Calculated properties

At the DFT-r2SCAN level, Cu2InGa4 in C2/m (+3% biaxial strain in the (100) plane) shows a cell volume per atom of 17.8 A^3/atom.
At the DFT-HSE06 level, Ba3PtO4 in I4/mmm (remark: without LO-TO splitting) shows a highest phonon wavenumber at q = 0 (without LO–TO splitting) of 640 cm⁻¹.